Calculated properties

Pd9CuGa2 [P4/mmm, no. 123] by DFT (r2SCAN) -> unscreened plasma energy of free electrons 3.96 eV, least unscreened plasma energy over polarisations 3.84 eV, plasmonic quality −ε1/ε2 at 633 nm 0.49, sunlight absorbed by an opaque piece 32 %, daylight through a 10 nm film 23 %, width of hyperbolic range 0.00 eV
Ca4AsP11 [P1] by DFT (r2SCAN) (remark: without LO-TO splitting) -> top optical phonon 472 cm⁻¹
Ce5P4S [Immm, no. 71] by DFT-PBEsol -> density of states within about 0.2 eV of the Fermi level 2.592 states/eV per atom, spin polarisation near the Fermi level 44.22 %, shear modulus (Hill average) 54.10 GPa, Young's modulus (Hill average) 133.1 GPa, largest spin moment on one atom 0.402 μB, Poisson's ratio (Hill average) 0.230
Nb5Mo [Cmmm, no. 65] by hybrid DFT (HSE06) -> bulk modulus 191 GPa